Computed values

r2SCAN+rVV10 run on TlAgBiBr6 in P-31c finished: convex hull distance ΔE_hull = 54 meV/atom, atomisation energy per atom = 2.54 eV/atom, density of states at the Fermi energy = 0.61 per eV per atom, γ_bare = 12.96 mJ/(mol K²), theoretical density = 5.66 g/cm^3, formation energy per atom including spin-orbit coupling = -0.594 eV/atom